Task: estimate the r²SCAN+D3(BJ) result for a 2D slab of monoclinic indium(II) selenide (1-layer-thick film).
Answer: cleavage energy 0.4 J m⁻²

Task: estimate the DFT (PBEsol) result for pyrite-type platinum diphosphide [Pa-3, No. 205].
Answer: theoretical density 9.247 g cm⁻³, mean nearest-neighbour (NN) spacing 2.254 angstrom, a-axis length 5.694 angstrom and average distance from the Pt site to its 6 nearest neighbors 2.389 angstrom
Experimentally, PtP2 (Pa-3) has a density of 9.01 g/cm³ (298 K) and a = 5.694 Å (C2, powder, X-ray diffraction).

Q: What does r2SCAN meta-GGA give for Ni3Si7P10 [Cm]?
A: The theoretical density is 3.28 g cm⁻³, the cohesive energy per atom is 4.32 eV atom⁻¹ and the D(EF) is 0.311 per eV per atom.

Task: estimate the HSE06 hybrid DFT result for LiAuI4 [P21/c, No. 14].
Answer: calculated Eg (direct) 1.34 eV

Task: estimate the HSE06 hybrid DFT result for Sc2AlN3 [P-3m1].
Answer: calculated direct band gap 3.033 eV

Task: estimate the DFT-LDA result for CdZnO2 [R3m, No. 160] (+3% equibiaxial strain in (10-10)) (remark: without LO-TO splitting).
Answer: highest-frequency Γ mode without LO–TO splitting 542 cm⁻¹

Task: estimate the r²SCAN+rVV10 result for RbPt2Br5 [C2/c, No. 15].
Answer: theoretical density 6.19 g cm⁻³, energy relative to competing phases 145 meV atom⁻¹ and cohesive energy per atom 3.20 eV atom⁻¹

Q: What does DFT (PBEsol) give for Ti2HfCN2 [I4mm, No. 107]?
A: The near-Fermi-level density of states (DOS, window half-width ≈ 0.2 eV) is 0.313 states/eV per atom, the G_VRH is 195.6 GPa, the E_VRH is 473.9 GPa, the C11 is 547.3 GPa, the C12 is 192.5 GPa and the C13 is 113.8 GPa.

Task: estimate the DFT (PBE) result for a sheet of ZrSn2S3Se3.
Answer: hole effective mass (harmonic mean over directions) 0.222 m0

Q: What does PET-OMat-S+D3(BJ) (machine-learned potential) give for a 2D slab of ThTe2I2 [C2/m, No. 12] (1-layer-thick film)?
A: The cleavage energy is 0.3 J m⁻².

Task: estimate the rev-vdW-DF2 result for tetragonal BFO (-1.6% equibiaxial strain in (001)).
Answer: calculated energy band gap 0.3 eV

Task: estimate the DFT (PBE) result for the (010) face of Ti3MoN2 [Imm2, No. 44] (film 6.3 angstroms in thickness).
Answer: vacuum work function 3.5 eV

Q: What does r2SCAN meta-GGA give for KNaV2O6 [C2/c]?
A: The theoretical density is 2.91 g cm⁻³, the energy relative to competing phases is -13 meV atom⁻¹ and the cohesive energy per atom is 5.37 eV atom⁻¹.

Task: estimate the revTPSS result for HfTi3Si2Ge2 [Pm, No. 6] (remark: doubtful: the average over energy may be far from the value at the Fermi level itself, and can even change the other way).
Answer: near-Fermi-level density of states (DOS, window half-width ≈ 0.4 eV) 0.459 states/eV per atom

Task: estimate the the Bethe-Salpeter equation (on r²SCAN's bands) result for barium metaphosphate [P1, No. 1].
Answer: BSE binding energy of the lowest singlet exciton 1.046 eV and energy difference ΔE between the first non-dark singlet state and the lowest singlet state 0.000 meV

Task: estimate the r2SCAN meta-GGA result for AgHg(CO3)F [P1].
Answer: net spin moment 0.0 μB per atom